Calculated properties

crystal & space group & method & remark & magnetic moment [μB/formula unit] \\
\hline
tetragonal Be2Mn4Ni4P & No. 129 & r2SCAN+rVV10 & the magnetic order is undecided & 3.45 \\
Zr2Al4C5 & R-3m & DFT-r2SCAN & - & 0.00 \\
hexagonal MnNbSi & No. 189 & LAK & other calculations of this phase find no net moment & 2.81 \\
Ta4C3SCl & P3m1 & DFT-r2SCAN & the magnetic order is undecided & 0.16 \\
tetragonal AsIrLa & No. 109 & DFT-r2SCAN & - & 0.00 \\
tetragonal chromium vanadate & No. 109 & PBE+U & - & 3.0 \\
trigonal Ge4In3Te12Zn4 & No. 156 & r2SCAN+rVV10 & - & 0.00 \\
orthorhombic AgPd3 & No. 65 & DFT-r2SCAN & - & 0.50 \\